## Ni4NdB (space group P6/mmm)
DFT (PBE) results
density: 8.32 g/cm³
E_hull (compound itself excluded from the hull): -25 meV per atom
Fermi-level density of states: 0.40 per eV per atom